Crystal, Symmetry, Case, Theory, Remark, Result, experiment
Al2AuAgTe4, "I-4, No. 82", -, r²SCAN+rVV10 and r²SCAN, signs depend on the cell's orientation, piezoelectric strain constant d14 7.5 pC/N; piezoelectric strain constant d15 -0.6 pC/N; piezoelectric strain constant d31 0.8 pC/N; piezoelectric strain constant d36 -0.6 pC/N, -
UY3Tl4S8, "R-3m, No. 166", -, r²SCAN+rVV10, -, total magnetic moment per atom 0.00 Bohr magnetons per atom, -
Mg3PdO6H6Cl2, "C2/m, No. 12", -, r²SCAN+rVV10, -, ΔH_f -1.69 eV atom⁻¹, -
TlSeO4, "R-3, No. 148", -, r²SCAN shifted to the HSE06 gap, -, energy at which direct absorption first reaches 1 per micrometre 4.08 eV; theoretical offset of the absorption onset above the band gap 0.94 eV; energy at which direct absorption first reaches 10 per micrometre 4.27 eV; α at 589 nm (direct transitions only) 0.00 per μm; photovoltaic efficiency limit of a 0.5 μm film from direct optical transitions 0.0 %, -
ScCuFrF6, "Imma, No. 74", -, r²SCAN, -, Cu 3d orbital occupancy per atom 9.1; VBM-referenced center of mass of the occupied Cu 3d partial DOS -2.16 eV; Sc 3d orbital occupancy per atom 1.0; VBM-referenced center of mass of the occupied Sc 3d partial DOS -5.01 eV; F 2p orbital occupancy per atom 5.7; VBM-referenced center of mass of the occupied F 2p partial DOS -4.31 eV, -
HgNa2O2, "I4/mmm, No. 139", N substituting for O, r²SCAN with HSE06 band edges, -, "zero-phonon line for hole capture in charge state -1 2.44 eV; reorganisation energy λ for hole capture by a centre of charge -1 0.51 eV; average vibrational quantum for hole capture by a center of charge -1 47 meV; HR factor S, lower limit (h⁺ capture, charge state -1) 10.7; classical barrier height E_b for nonradiative h⁺ capture at q = -1 1.84 eV; PL band maximum ħω_max for radiative capture of a VBM hole in charge state -1 1.93 eV", -
PtTa, "P4/nmm, No. 129", -, LDA, -, DOS near E_F (about ±0.2 eV) 0.479 states/eV per atom; mean Fermi speed 5.513 10⁵ m/s, -
"Co–Fe–Y amorphous alloy (40 at.% Co, 40 at.% Fe and 20 at.% Y)", -, -, r²SCAN, a learned potential made the glass, harmonic heat capacity at 500 K 0.382 J/g·K; harmonic heat capacity at 600 K 0.385 J/g·K, -
Ni2O3H3Cl, "R-3m, No. 166", -, r²SCAN+U, -, total magnetic moment per atom 0.44 Bohr magnetons per atom, -
AlBa2H7, "C2/c, No. 15", -, r²SCAN, -, Pugh's ductility index (B/G) 1.74; longitudinal speed of sound 4.08 km s⁻¹; shear sound velocity 2.33 km s⁻¹; mean sound speed 2.59 km s⁻¹; Debye temperature (Θ_D) 319 K; glass limit of κ_lat 0.83 W/m·K, -
Ga2CdI2Br2, "C2/m, No. 12", -, r²SCAN+rVV10 shifted to the HSE06 gap, -, refractive index extrapolated to infinite wavelength 2.38; optical dielectric constant 5.69; optical constant n at 589 nm 2.57; Δn(λ → ∞) 0.070; 589 nm birefringence 0.097; energy at which direct absorption first reaches 1 per micrometre 2.87 eV, -
lithium niobate-type magnesium titanate, -, "(0001) biaxial strain, ε = -2%", HSE06+BSE, -, binding energy E_b of the lowest-energy direct exciton 0.871 eV; first bright exciton energy E_X 4.646 eV; refractive index n at 589 nm with electron-hole interaction 2.268, "unstrained MgTiO3 (geikielite (hexagonal), R-3): refractive index 2.19 (mean index)"
Fe6Co2PdNi3, P2/m, -, WC, -, DOS near E_F (about ±0.4 eV) 0.946 states/eV per atom; spin polarization P close to the Fermi level -42.45 %; maximum local spin moment 2.628 μB, -
AgK2RbO2, "Pnnm, No. 58", -, r²SCAN, -, electric field gradient V_zz at Rb 13.0 ×10²¹ V/m²; η of the EFG at Rb 0.25; modulus of the rubidium nuclear quadrupole coupling e²Qq/h 41.9 MHz; highest Rb NQR frequency 21.1 MHz; electric field gradient V_zz at K 4.73 ×10²¹ V/m²; η of the EFG at K 0.12, -
TiF4 (titanium tetrafluoride), "I4/mmm, No. 139", (112) facet, r²SCAN+rVV10, may be polar, surface energy 1.50 J/m², -
HgCu2Cs3Cl9, "P-3m1, No. 164", -, r²SCAN+U+rVV10, -, theoretical band gap 0.00 eV, -